Computed values

Crystal & Symmetry & Theory & Result \\
\hline
triclinic C₂₁H₃₄O₄SSi & P1 & r2SCAN+rVV10 & computed smallest direct band-gap energy Eg,dir 3.95 eV \\
trigonal CuZn₂ScO₄ & P-3m1 & HSE06 & computed smallest direct band-gap energy Eg,dir 3.49 eV \\
triclinic Cs₃Ag₂HP₄O₁₄ & P-1 & HSE06 & computed smallest direct band-gap energy Eg,dir 2.41 eV \\
monoclinic Lu₂MnTiO₆ & P2₁/c & HSE06 & computed smallest direct band-gap energy Eg,dir 3.16 eV \\
SrCeO3 & Pnma & HSE06 & computed smallest direct band-gap energy Eg,dir 4.22 eV; bandgap calculated with spin–orbit coupling (SOC) 3.99 eV; computed direct band gap with SOC 3.99 eV \\
rhombohedral Pb₄CrSb₃O₁₃ & R3m & HSE06 & computed smallest direct band-gap energy Eg,dir 1.94 eV; bandgap calculated with spin–orbit coupling (SOC) 1.79 eV \\
triclinic C₂₀H₁₇NO₈S₂ & P1 & HSE06 & computed smallest direct band-gap energy Eg,dir 3.68 eV; bandgap calculated with spin–orbit coupling (SOC) 3.64 eV \\
rhombohedral Ba₂SrV₂O₈ & R3m & HSE06 & computed smallest direct band-gap energy Eg,dir 5.50 eV; bandgap calculated with spin–orbit coupling (SOC) 5.34 eV \\